Simulation summary

formula, symmetry, system, functional, result, experiment
gamma-tantalum oxynitride, -, "Ta vacancy (V_Ta), 4i position, fractional coordinates 0.19, 0, 0.8", r2SCAN with HSE06 band edges, ε(+/5-) − Ev 2.12 eV; Ec − ε(+/5-) 1.26 eV, -
RbPb₃Br₇, C2/m, -, r2SCAN+rVV10, conduction-band effective mass at 6° from [101] 0.26 m₀; effective mass of electrons along the crystallographic b axis 0.37 m₀; conduction-band effective mass at 21° from [10−1] 2.5 m₀, -
Sc₃Zr₄Al, Immm, -, r²SCAN, interband ε2 at 0.5 eV 62; interband ε2 at 0.75 eV 44; interband ε2 at 1 eV 30; interband ε2 at 1.25 eV 27; interband ε2 at 1.5 eV 25; interband ε2 at 2 eV 24, -
zirconium pyroarsenate (ZrAs₂O₇), C2/c, T/K = 300, r²SCAN, cubic force at classical thermal amplitudes (% of harmonic) 15; percentage contribution of four-phonon processes to the scattering of heat-carrying phonons 17; percent of lattice heat conduction due to interband phonon tunneling 8, -
germanium dioxide (GeO₂), Ama2, -, r²SCAN, Pugh's ductility index (B/G) 1.48; longitudinal wave speed cL 4.05 km s⁻¹; transverse sound velocity 2.42 km s⁻¹; average sound velocity 2.67 km s⁻¹; Debye characteristic temperature 314 K; minimum lattice thermal conductivity 0.77 W/mK, "GeO2 (amorphous): Debye temperature 307 K (from elastic constants, sound velocities); GeO2 (rutile, P42/mnm): longitudinal speed of sound 8.56 km/s (298 K), transverse speed of sound 4.85 km/s (polycrystal)"
CaGeO3 wollastonite, P-1, +1.6% biaxial strain in the (001) plane, rigid-ion Morse (force field), "energy relative to the unstrained structure 3.547 meV/atom; average in-plane normal stress (+ tensile, − compressive) 2.393 GPa", -
NbAgAu4, P4/mmm, -, r²SCAN, shear modulus of elasticity 29.9 GPa; Young's modulus E 84.2 GPa; Poisson's ratio 0.41; theoretical density 15.7 g/cm3; B 150 GPa; universal anisotropy index A^U 1.4, -
CaGa2GeN4, Pmn21, temperature: 300, "Boltzmann equation in PET-MAD, on a structure that the potential relaxed and DFT didn't", "average phonon thermal conductivity at 300 K from Boltzmann transport with an ML potential 26.10 W/mK; largest principal value of the lattice thermal conductivity tensor at 300 K (machine learning interatomic potential, phonon BTE) 31.17 W/mK; κL along the lowest-κ direction at 300 K (MLIP, BTE) 19.83 W/mK; κph anisotropy ratio (max/min, 300 K, MLFF + BTE) 1.57; isotropic average of κl at 300 K in the absence of isotopic disorder (MLFF-based Boltzmann transport calculation) 26.98 W/mK; phonon ⟨Γ/ω⟩ at 300 K (MLIP, BTE) 0.71 %", -